First-principles data

compound & symmetry & experimental value & functional & result \\
\hline
Y₂Ir₃AuSi₄ & P-4m2 & - & DFT (r2SCAN) & energy above hull 82 meV/atom; cohesive energy 6.13 eV/atom; states at Fermi level 0.48 per eV per atom; unenhanced Sommerfeld coefficient 11.3 mJ/(mol K²); density 10.37 g/cm³; formation energy with spin-orbit coupling -0.964 eV/atom \\
Ti4InPN2 & P-6m2 & - & DFT (r2SCAN) & energy above hull 60 meV/atom; cohesive energy 5.66 eV/atom; states at Fermi level 0.41 per eV per atom; unenhanced Sommerfeld coefficient 7.68 mJ/(mol K²); density 5.72 g/cm³ \\
Sc₄AuZn₃ & P4/mmm & - & DFT (r2SCAN) & energy above hull 0.0 meV/atom; cohesive energy 3.52 eV/atom; states at Fermi level 0.55 per eV per atom; unenhanced Sommerfeld coefficient 10.32 mJ/(mol K²); density 6.38 g/cm³; formation energy with spin-orbit coupling -0.542 eV/atom \\
VPt9Zn2 & P4/mmm & - & DFT (r2SCAN) & energy above hull 0.0 meV/atom; cohesive energy 5.35 eV/atom; states at Fermi level 0.79 per eV per atom; unenhanced Sommerfeld coefficient 22.4 mJ/(mol K²); density 18.22 g/cm³; formation energy with spin-orbit coupling -0.431 eV/atom \\
Ag2In5 & I4/mmm & - & DFT (r2SCAN) & energy above hull 70 meV/atom; cohesive energy 2.52 eV/atom; states at Fermi level 0.38 per eV per atom; unenhanced Sommerfeld coefficient 6.23 mJ/(mol K²); density 8.03 g/cm³ \\
Ba₃InGa₃ & C2/m & - & DFT (r2SCAN) & energy above hull 54 meV/atom; cohesive energy 2.93 eV/atom; states at Fermi level 0.58 per eV per atom; unenhanced Sommerfeld coefficient 9.52 mJ/(mol K²); density 5.35 g/cm³ \\
ScGaGe2 & I4/mmm & - & DFT (r2SCAN) & energy above hull 147 meV/atom; cohesive energy 3.98 eV/atom; states at Fermi level 0.32 per eV per atom; unenhanced Sommerfeld coefficient 3.04 mJ/(mol K²); density 6.12 g/cm³ \\
TiRhCuIn & F-43m & - & DFT (r2SCAN) & energy above hull 53 meV/atom; cohesive energy 4.53 eV/atom; states at Fermi level 0.78 per eV per atom; unenhanced Sommerfeld coefficient 7.36 mJ/(mol K²); density 8.91 g/cm³ \\
La₃Pt₂Si₄ & C2/m & - & DFT (r2SCAN) & energy above hull 19 meV/atom; cohesive energy 5.78 eV/atom; states at Fermi level 0.45 per eV per atom; unenhanced Sommerfeld coefficient 9.63 mJ/(mol K²); density 7.61 g/cm³; formation energy with spin-orbit coupling -1.129 eV/atom \\
Np & Pnma & cohesive energy 465 kJ/mol, or 4.82 eV per atom (atomisation enthalpy), Sommerfeld coefficient 12.4 mJ/(mol K²), density 20.45 g/cm³ (α (A24), X-ray) & DFT (r2SCAN) & energy above hull 0.0 meV/atom; cohesive energy 4.36 eV/atom; states at Fermi level 1.97 per eV per atom; unenhanced Sommerfeld coefficient 4.65 mJ/(mol K²); density 21.66 g/cm³ \\
C15 ZrZn2 & Fd-3m & Sommerfeld coefficient 38.1 mJ/(mol K²) (cubic Laves phase (MgCu2 type), zero field, heat-pulse calorimetry), density 7.16 g/cm³ (cubic) & DFT (r2SCAN) & energy above hull 0.0 meV/atom; cohesive energy 3.25 eV/atom; states at Fermi level 0.44 per eV per atom; unenhanced Sommerfeld coefficient 3.09 mJ/(mol K²); density 7.41 g/cm³ \\
La₁₀Ga₅Br₄ & I4/mcm & - & r2SCAN+rVV10 & energy above hull 0.0 meV/atom; cohesive energy 4.44 eV/atom; states at Fermi level 0.44 per eV per atom; unenhanced Sommerfeld coefficient 19.6 mJ/(mol K²); density 6.30 g/cm³ \\
Fe₂PtAu & P4/mmm & - & DFT (r2SCAN) & energy above hull 69 meV/atom; cohesive energy 4.73 eV/atom; states at Fermi level 0.65 per eV per atom; unenhanced Sommerfeld coefficient 6.12 mJ/(mol K²); density 14.47 g/cm³; formation energy with spin-orbit coupling -0.128 eV/atom \\
Sr2Zn12Al5 & R-3m & - & DFT (r2SCAN) & energy above hull 45 meV/atom; cohesive energy 2.25 eV/atom; states at Fermi level 0.23 per eV per atom; unenhanced Sommerfeld coefficient 10.5 mJ/(mol K²); density 5.63 g/cm³ \\
Ca₄In₂N & I4₁/amd & Ca4In2N (tetragonal): density 3.82 g/cm³ (X-ray density from lattice parameters) & DFT (r2SCAN) & energy above hull 0.0 meV/atom; cohesive energy 3.36 eV/atom; states at Fermi level 0.28 per eV per atom; unenhanced Sommerfeld coefficient 4.62 mJ/(mol K²); density 3.86 g/cm³ \\
AgAl & P-6m2 & - & DFT (r2SCAN) & energy above hull 22 meV/atom; cohesive energy 3.25 eV/atom; states at Fermi level 0.22 per eV per atom; unenhanced Sommerfeld coefficient 1.02 mJ/(mol K²); density 6.82 g/cm³ \\
SrMg₆Si₂ & P4/mmm & - & DFT (r2SCAN) & energy above hull 35 meV/atom; cohesive energy 2.57 eV/atom; states at Fermi level 0.31 per eV per atom; unenhanced Sommerfeld coefficient 6.57 mJ/(mol K²); density 2.36 g/cm³ \\
ZrNiCuZn & F-43m & - & DFT (r2SCAN) & energy above hull 49 meV/atom; cohesive energy 4.22 eV/atom; states at Fermi level 0.76 per eV per atom; unenhanced Sommerfeld coefficient 7.20 mJ/(mol K²); density 8.12 g/cm³ \\
Y3CuGa2 & Pnma & - & DFT (r2SCAN) & energy above hull 25 meV/atom; cohesive energy 4.22 eV/atom; states at Fermi level 0.67 per eV per atom; unenhanced Sommerfeld coefficient 9.42 mJ/(mol K²); density 5.57 g/cm³ \\
Nb₃RuPt₂ & Pmma & - & DFT (r2SCAN) & energy above hull 79 meV/atom; cohesive energy 6.66 eV/atom; states at Fermi level 0.74 per eV per atom; unenhanced Sommerfeld coefficient 10.56 mJ/(mol K²); density 13.19 g/cm³; formation energy with spin-orbit coupling -0.494 eV/atom \\
Rb₃Pu₃TaSe₈ & R-3m & - & r2SCAN+rVV10 & energy above hull 77 meV/atom; cohesive energy 4.48 eV/atom; states at Fermi level 0.47 per eV per atom; unenhanced Sommerfeld coefficient 16.5 mJ/(mol K²); density 6.21 g/cm³; formation energy with spin-orbit coupling -1.558 eV/atom \\
Ce₇Pt₃ & P6₃mc & - & DFT (r2SCAN) & energy above hull 0.0 meV/atom; cohesive energy 5.23 eV/atom; states at Fermi level 1.58 per eV per atom; unenhanced Sommerfeld coefficient 37.3 mJ/(mol K²); density 9.13 g/cm³; formation energy with spin-orbit coupling -0.727 eV/atom \\
Pd8AuBi2 & Imm2 & - & DFT (r2SCAN) & energy above hull 60 meV/atom; cohesive energy 3.86 eV/atom; states at Fermi level 0.52 per eV per atom; unenhanced Sommerfeld coefficient 13.4 mJ/(mol K²); density 12.76 g/cm³; formation energy with spin-orbit coupling -0.114 eV/atom \\
Fe3GeC & C2/c & - & DFT (r2SCAN) & energy above hull 206 meV/atom; cohesive energy 4.95 eV/atom; states at Fermi level 0.22 per eV per atom; unenhanced Sommerfeld coefficient 2.55 mJ/(mol K²); density 7.49 g/cm³ \\